- epsilon-Ag<sub>3</sub>Sn (Pmmn): rSCAN unit cell volume 149.8 Å³, number of atoms in the cell 8, volume per atom 18.73 Å³
- KInS (P21/m): DFT (PBEsol) unit cell volume 172.5 Å³, number of atoms in the cell 6
- AgFe<sub>2</sub>OF<sub>5</sub> (Pmma): r2SCAN+U unit cell volume (18 atoms) 229.9 Å³
- Cs2Cr7O16 (P-42m): DFT (r2SCAN) unit cell volume (25 atoms) 491.5 Å³
- alpha-zinc pyrovanadate (C2/c): PET-OMat-S (machine-learned potential) unit cell volume (44 atoms) 620.1 Å³
- Ba<sub>2</sub>Mg<sub>4</sub>Ge<sub>3</sub>Bi (P-4m2): DFT (r2SCAN) unit cell volume 263.7 Å³, number of atoms in the cell 10
- URuSn<sub>5</sub> (P4/mmm): DFT (r2SCAN) unit cell volume (7 atoms) 163.9 Å³
- Sc2Zr3Ti3P4 (Pmm2): DFT (PBEsol) unit cell volume 198.8 Å³, number of formula units Z 1
- MgGaP (P4/nmm): DFT (PBEsol) unit cell volume 114.1 Å³, number of atoms in the cell 6
- Na<sub>10</sub>Ba<sub>2</sub>O<sub>7</sub> (P-3m1): r2SCAN+rVV10 unit cell volume 289.6 Å³, number of atoms in the cell 19, volume per atom 15.24 Å³
- MgCaSe2 (R3m): DFT (r2SCAN) unit cell volume (hexagonal axes, Z = 3) 367.2 Å³
- Ba3GeTe4 (P4/mmm): rSCAN unit cell volume 324.1 Å³, number of formula units Z 1, volume per atom 40.52 Å³
- Ag<sub>2</sub>GeTe<sub>2</sub>S (Cmc2<sub>1</sub>): MACE-MPA-0 (machine-learned potential) unit cell volume (24 atoms) 695.9 Å³
- In4SbAs3 (P-43m): optB88-vdW unit cell volume 253.0 Å³, number of formula units Z 1, volume per atom 31.63 Å³
- Cu<sub>3</sub>Fe<sub>4</sub>ScO<sub>12</sub> (Im-3): r2SCAN+U unit cell volume 392.8 Å³, number of atoms in the cell 40
- RuIr<sub>3</sub>GaGe<sub>3</sub> (R3): r2SCAN+rVV10 unit cell volume (hexagonal axes, 24 atoms) 349.9 Å³